DFT results

formula, space group, system, functional, remark, result
"melt-quenched amorphous In₂O₃-ZnO-Ga₂O₃ (36.2 mol% In₂O₃ and 17.7 mol% Ga₂O₃, balance ZnO)", -, -, r2SCAN+rVV10, a learned potential made the glass; this method failed its lab check; its conductivities tend to be low, Allen–Feldman thermal conductivity κ_AF at T = 600 K 0.875 W m-1 K-1
Fe₄CoPt₃, I4/mmm, -, r²SCAN, -, cell volume per atom 13 Å³ per atom
LaBS₃O₁₂, C2/c, -, r²SCAN, -, m_h* along c 40 m0
CuAlSn2O6, P1, -, r2SCAN+rVV10, -, density 6.03 g/cc; energy above the lowest-energy combination of other phases 66 meV atom⁻¹; E_coh 5.23 eV atom⁻¹; electronic density of states at the Fermi level N(E_F) 0.05 per eV per atom
A15 Ti3Hg, Pm-3n, (110) surface, r²SCAN, -, surface energy 2.0 J m⁻²
Y₆GaTe₃S₂, C2/m, -, r2SCAN+rVV10, -, cell volume per atom 26 Å³ per atom
SmCu₂Si₂, I4/mmm, -, r²SCAN, -, absorptive part of the interband relative permittivity at 3 eV 14; absorptive part of the interband relative permittivity at 5 eV 9.9
InGaTeO₆, P3̄1c, at 300 kelvin, r²SCAN, -, grain-interior phonon thermal conductivity parallel to a at 100 nm grain size 8.0 W m-1 K-1; lattice thermal conductivity κ_L of an individual 100 nm crystallite along the b axis 8.0 W m-1 K-1; lattice contribution to the thermal conductivity along c within one grain of size 100 nm 7.4 W m-1 K-1